DFT results

| Compound | Theory | Remark | Electron barrier [eV] | Hole barrier [eV] |
|---|---|---|---|---|
| Y$_{2}$C(10$\bar{1}$4) contact on AlGaN$_{2}$(010) [wurtzite (10-10)] | r2SCAN+rVV10 with HSE06 band edges | this method failed a lab check: a barrier's change between two metals on one substrate | 1.66 | 2.72 |
| NbN(100)–monolayer phosphorene interface | r2SCAN+rVV10 with HSE06 band edges | this method failed a lab check: a barrier's change between two contacts, against spectra | 0.103 | 1.41 |